Simulation summary

We ran DFT-PBEsol on lithium hexafluorotitanate (Fm$\bar{3}$m, cubic) and found that its refractive index at 193 nm is 1.309, its extinction coefficient at 193 nm is 0.465, its long-wavelength refractive index (mean over directions) is 1.532 and its birefringence (extraordinary less ordinary index) is 0.000.
We ran DFT (r2SCAN) on Pd$_5$AgP (P4/mmm, tetragonal) (remark: doubtful: two programs disagree under PBEsol) and found that its refractive index at 193 nm is 1.384.